Simulation summary

compound, symmetry, method, result
Nb4ZnAlC2, P-6m2, N12, volume of the unit cell (Z = 1) 114.5 Å³; volume per atom 14.31 Å³
cubic O2 Y1, Fm-3m, MACE-MPA-0 (machine-learned potential), volume of the unit cell 165.4 Å³; number of formula units Z 4
hexagonal Co1 Cu1 Sb3, P63mc, vdW-DF-C09, unit-cell volume 203.8 Å³; number of formula units Z 2
hexagonal Co3 Fe1, P-6m2, EAM (force field), volume of the conventional unit cell (4 atoms) 44.73 Å³; volume per atom 11.18 Å³
orthorhombic Ca1 Ge2 Rh1, Immm, r²SCAN, unit cell volume (32 atoms) 616.3 Å³
cubic Fe3 Pt1, Pm-3m, EAM (force field), unit cell volume (Z = 1) 47.73 Å³
tetragonal Ga1 Li2 Mo5, I4/mmm, PBE, unit-cell volume 236.6 Å³; number of formula units Z 2
Al8C3N4, R3m, r²SCAN, "unit cell volume (hexagonal axes, 180 atoms) 1964 Å³"
Al4PAs3, Amm2, PBE, unit cell volume 366.2 Å³; number of formula units Z 2
BaAuInGa2, Imm2, vdW-DF-cx, cell volume (10 atoms) 242.6 Å³; volume per atom 24.26 Å³
rhombohedral F2 H1 Tl1, R-3m, SevenNet-0 (machine-learned potential), "unit cell volume (hexagonal axes, Z = 3) 239.6 Å³"
AgLi2LaP2, P-3m1, r2SCAN+SOC, cell volume V 109.3 Å³; number of atoms in the cell 6
C24H12I4N2, P-1, r2SCAN+rVV10, cell volume V (Z = 1) 582.5 Å³; volume per atom 13.87 Å³
RaCdSnTe4, I-4, r²SCAN, conventional cell volume (Z = 2) 575.4 Å³
cubic Bi1 Pd1 Zr1, F-43m, r²SCAN, unit cell volume (Z = 4) 275.5 Å³
Pt2CdGa2, P-3m1, r²SCAN, unit cell volume (5 atoms) 88.14 Å³